CaSn$_{2}$O$_{3}$ (Pnma) was studied in r2SCAN+rVV10, where its phonon mean free path at 50% cumulative lattice thermal conductivity at 300 K (BTE, r2SCAN) equals 71.9 nm and its four-phonon scattering fraction for heat-carrying modes at 300 K from the Boltzmann transport equation with r2SCAN equals 7.0 %.